Task: estimate the r2SCAN result for Hf₂MoB₆ (space group No. 191).
Answer: incompressibility 269 GPa

Q: What does r²SCAN+U give for SrV₄O₈ (space group No. 12)?
A: The incompressibility is 83 GPa.

Q: What does r2SCAN give for NiMnTe (space group No. 216)?
A: The incompressibility is 104 GPa.

Task: estimate the r2SCAN result for TbB₆ (space group No. 221).
Answer: incompressibility 182 GPa
Experimentally, it has a bulk modulus of 205 GPa (200 K, from elastic constants).

Q: What does r2SCAN give for Y₂TaPd₉ (space group No. 123)?
A: The incompressibility is 160 GPa.

Task: estimate the PBEsol result for La₃Au₂ (space group No. 69).
Answer: incompressibility 51 GPa

Task: estimate the r2SCAN result for CsLiZrS3 (space group Cmcm).
Answer: incompressibility 38 GPa

Task: estimate the r2SCAN result for ScZrRuCu (space group No. 216).
Answer: incompressibility 142 GPa

Task: estimate the PET-OMat-S (machine-learned potential) result for Nb₂Co₅Rh (space group No. 139).
Answer: incompressibility 208 GPa

Task: estimate the r2SCAN result for Al₃SbO₇ (space group No. 160).
Answer: incompressibility 143 GPa

Task: estimate the r2SCAN result for Fe₂Co₄AlSi (space group No. 123).
Answer: incompressibility 219 GPa

Q: What does r2SCAN give for SrNi₄C₂ (space group No. 65)?
A: The incompressibility is 116 GPa.

Q: What does r2SCAN give for Li2BiSbO6 (space group P2/c)?
A: The incompressibility is 101 GPa.

Q: What does r2SCAN give for Fe4Pt5Ga (space group P4/mmm)?
A: The incompressibility is 215 GPa.

Q: What does r²SCAN+rVV10 give for C₂₀H₂₂CdN₈O₆ (space group No. 2)?
A: The incompressibility is 14 GPa.

Task: estimate the r2SCAN result for YPd₂Au₃ (space group No. 44).
Answer: incompressibility 140 GPa